Simulation summary

r2SCAN meta-GGA run on AgRh2Sr6 in No. 162 finished: principal EFG component Vzz at the Ag site = -0.17 ×10²¹ V/m², silver electric field gradient (EFG) asymmetry parameter = 0.00
HISS run on Rh2CoSb in I4/mmm finished: calculated band gap = 0.00 eV
r2SCAN shifted to the HSE06 gap run on TiUNa2N4 in No. 10 finished: n (λ = 589 nm, E nearly ⊥ ab) = 2.49, refractive index n along [010] at λ = 589 nm = 3.18, 589 nm refractive index along an indicatrix axis inclined at 3° to a = 3.51
r2SCAN+rVV10 run on PuCeH2Cl4 in No. 187 finished: 1s orbital population per H atom (occupied states) = 1.1, centroid of the occupied H 1s PDOS (E_VBM = 0) = -3.64 eV, 3p orbital population per Cl atom (occupied states) = 5.3, centroid of the occupied Cl 3p PDOS (E_VBM = 0) = -4.44 eV